Calculated properties

tetragonal PbCeGe2O8 [I-4, No. 82] by DFT-r2SCAN -> density 7.32 g/cm3, energy relative to competing phases 72 meV/atom, cohesive energy (E_coh) 5.12 eV/atom
Ba2SrF8 [C2/m] by DFT-r2SCAN -> B/G ratio 2.29, longitudinal wave speed cL 4.29 km/s, shear wave velocity 2.25 km/s, average sound velocity 2.52 km/s, Debye temperature (ΘD) 300 K, κ_min 0.78 W/m·K
M'-LuTaO4 [P2/c, No. 13], zirconium-on-lutetium substitution by r2SCAN with HSE06 band edges -> emission bandwidth at 300 K for hole capture by a center of charge 0 0.64 eV
CuC6O6S2F4·6H2O [P-1] by r2SCAN+rVV10 -> 45 component of the elastic stiffness tensor in Voigt notation -5.2 GPa, 46 component of the elastic stiffness tensor in Voigt notation 2.8 GPa, 56 component of the elastic stiffness tensor in Voigt notation -6.8 GPa
tetragonal AgCd3 [I4/mmm, No. 139] by DFT-r2SCAN -> net magnetization 0.0 μB per atom
triclinic C12H13ClN2OS [P-1, No. 2] by r2SCAN+rVV10 -> energy above the ground-state hull 217 meV/atom, cohesive energy (E_coh) 4.79 eV/atom, density 1.51 g/cm3
tetragonal Ca2TiO4 [I4/mmm, No. 139] by B3LYP (remark: without LO-TO splitting) -> ω_max(Γ) 619 cm^-1
HgCdPo2 [R3m] by r2SCAN+rVV10 -> solar absorptance αs (opaque) 63 %, daylight transmission at 10 nm thickness 39 %, hyperbolic bandwidth 0.00 eV, average interband ε₂ between 800 and 2500 nm 6.6